hexagonal Ba3Sr3Sb2P4 (space group P-62m, No. 189)
functional: r2SCAN+rVV10
incompressibility: 41 GPa

orthorhombic Dy2OS2 (space group Pnma, No. 62)
functional: DFT (r2SCAN)
incompressibility: 87 GPa

rhombohedral Sc2CrCo3 (space group R-3m, No. 166)
functional: hybrid DFT (HSE06)
incompressibility: 169 GPa

Zr2CoAs (space group P21/m)
functional: DFT (r2SCAN)
incompressibility: 137 GPa

hexagonal ScAuGe (space group P63mc, No. 186)
functional: DFT (PBEsol)
incompressibility: 114 GPa

tetragonal LaOs2Zn2C (space group P4/mmm, No. 123)
functional: PET-OMat-S (machine-learned potential)
incompressibility: 159 GPa

SrMg2Sn2O7 (space group I4/mmm)
functional: DFT (r2SCAN)
incompressibility: 157 GPa

Sm7Mo7O30 (space group P-1)
functional: r2SCAN+U
incompressibility: 143 GPa

hexagonal Ti2TaCu6 (space group P6/mmm, No. 191)
functional: DFT (r2SCAN)
incompressibility: 165 GPa

orthorhombic BaF2 (space group Pnma)
functional: r2SCAN+rVV10
incompressibility: 66 GPa
expt.: bulk modulus = 79 GPa (PbCl2 type)

rhombohedral Cu4V3O8 (space group R3, No. 146)
functional: r2SCAN+U
incompressibility: 125 GPa

EuF2 (space group Fm-3m)
functional: B3LYP
incompressibility: 68 GPa
expt.: bulk modulus = 64.4 GPa (fluorite, 300 K, adiabatic, ultrasonic pulse)